Calculated properties

Compound & Space group & Functional & Cell volume V (hexagonal axes, Z = 3) [Å³] \\
\hline
NaYTe2 & R-3m & r²SCAN & 381.4 \\